DFT results

Crystal  Space group  Case  Functional  Remark  Result
strontium indium gallium fluoride SrInGaF6  P312, no. 149  -  r²SCAN  -  V_zz at the F nucleus 8.56 ×10²¹ V/m²; η of the EFG at F 0.24
Zr-Au-Zn compound ZrAuZn  P-62m, no. 189  -  r²SCAN  -  average interband ε₂ between 800 and 2500 nm 30
Sr-Ag-Sn compound SrAgSn  Pnma, no. 62  -  r²SCAN  -  cell volume per atom 27 Å^3/atom
CdSe(110) (F-43m)/ZrO2(110) (Pca21) interface  -  -  r2SCAN+rVV10  -  work of separation 0.76 J/m²; minimum interfacial distance 2.16 Å; interface dipole 1.15 eV
Ti4SnS10  C2/m  -  PET-MAD-S 1.6+D3(BJ) (machine-learned potential)  -  cell volume per atom 20 Å^3/atom
tantalum niobium gallium carbide TaNb3Ga2C2  P3m1, no. 156  -  r²SCAN  -  crystal density 8.99 g cm⁻³; decomposition energy ΔE_d (compound minus competing phases) 6 meV atom⁻¹; cohesion energy 6.62 eV per atom; electronic density of states at the Fermi level N(E_F) 0.41 per eV per atom
Yb-Ir-In compound Yb2IrIn8  P4/mmm, no. 123  -  r²SCAN  -  imaginary part of the interband dielectric function at 3 eV 9.7; imaginary part of the interband dielectric function at 5 eV 6.1
cadmium zinc sulfide CdZn2S3  Imm2, no. 44  -  HSE06  -  E_f -0.9 eV per atom
calcium iridium silicide CaIrSi  P4/nmm, no. 129  -  r²SCAN  -  intensity reflection coefficient at 450 nm 37 %; intensity reflection coefficient at 550 nm 51 %; intensity reflection coefficient at 633 nm 51 %; intensity reflection coefficient at 650 nm 51 %
chalcopyrite InGaAs2  -  Mg substitutional on Ga, in the growth that favours it most  r2SCAN+rVV10 with HSE06 band edges  -  formation energy at the VBM for charge state 0 0.91 eV; formation energy at the VBM for charge state -1 0.93 eV
nickel tin antimonide Ni5SnSb  P4/mmm, no. 123  -  r²SCAN  -  bulk modulus K 162 GPa
Sr-Mg-In compound SrMg3In2  C2/m, no. 12  -  r²SCAN  -  imaginary part of the interband dielectric function at 3 eV 12; imaginary part of the interband dielectric function at 5 eV 2.4
BaMgH3F  Cmcm, no. 63  -  r²SCAN  -  formation energy relative to the convex hull 24 meV atom⁻¹; cohesion energy 3.30 eV per atom; crystal density 3.79 g cm⁻³
La-Pd-Ag compound La2Pd5Ag  I4/mmm, no. 139  -  r²SCAN  -  shear modulus μ 45.5 GPa; Young's modulus E 120 GPa; Poisson ratio 0.32; crystal density 10 g cm⁻³; incompressibility K 111 GPa; universal anisotropy index A^U 0.01
MoO(PO4)  P4/n  at 300 K  r2SCAN+U+rVV10  -  median mean free path Λ of thermal energy carriers 43 nm; thermal-conductivity-weighted median phonon group velocity 3.3 km s⁻¹; median heat-carrier lifetime 13 ps
Ag-Au-Al compound AgAu3Al2  C2/m, no. 12  -  r²SCAN  -  imaginary part of the interband dielectric function at 0.5 eV 98; imaginary part of the interband dielectric function at 0.75 eV 69; imaginary part of the interband dielectric function at 1 eV 50; imaginary part of the interband dielectric function at 1.25 eV 35; imaginary part of the interband dielectric function at 1.5 eV 29; imaginary part of the interband dielectric function at 2 eV 20
Cr-Co-Ni compound CrCoNi6  Amm2, no. 38  -  r2SCAN+SOC  -  MAE density 0.23 MJ/m³; magnetocrystalline anisotropy energy 0.017 meV per magnetic atom; μ₀H_K 2.0 T; dimensionless magnetic hardness (κ) 1.91; BH_max limit 15 kJ/m³; spin-only saturation magnetization μ₀M_s 0.28 T
potassium chromium telluride KCr5Te8  C2/m, no. 12  -  r2SCAN+rVV10  -  V_zz at the K nucleus -1.12 ×10²¹ V/m²; η of the EFG at K 0.77; K quadrupolar coupling constant C_Q (absolute value) 1.63 MHz; position of the highest-frequency peak in the potassium NQR spectrum 0.889 MHz
CsCN5  P21/c  (10-2) surface, ending in half a plane of N over N  r²SCAN  -  shift of the outer N atoms toward the vacuum, relative to the slab midplane 0.25 Å
magnesium mercury cadmium telluride MgHg2CdTe4  I-42m, no. 121  -  r2SCAN and r2SCAN+rVV10  signs depend on the cell's orientation  electronic EO coefficient r41^el -7.28 pm/V; electronic EO coefficient r63^el -7.01 pm/V
PdCu–Si(100) interface  -  -  r²SCAN  -  interfacial energy γ -1.18 J/m²
hafnium tungsten nitride HfWN3  R-3, no. 148  -  GGA-PBEsol  -  crystal density 11.62 g cm⁻³; decomposition energy ΔE_d (compound minus competing phases) 235 meV atom⁻¹; electronic density of states at the Fermi level N(E_F) 0.50 per eV per atom
CrPTeS3  C2/m, no. 12  -  r2SCAN+rVV10  -  maximum local spin magnetic moment μ_spin within a sphere 2.73 μ_B
rock salt tin arsenide  Fm-3m, no. 225  -  r²SCAN  -  density of states within about 0.2 eV of the Fermi energy 0.306 states/eV per atom; average Fermi velocity 15.21 10⁵ m/s